According to linear response in r2SCAN, MAX-phase Mo2GaC has a λ_ep (r2SCAN) of 0.86.